1. rhombohedral Bi₂Te₃ (011̄11) in R3̄m, terminated by Te (out of BiTe) over Bi (out of BiTe) and Te, from the bulk band edges: HSE06 surface IP 5.1 eV; vs lab value: Bi2Te3 (R-3m): surface ionisation energy 5.3 eV (photoemission threshold)
2. In₂O₃ (110) in Ima2: r2SCAN surface IP 6.7 eV; vs lab value: In2O3 (Ia-3): surface ionisation energy 8.15 eV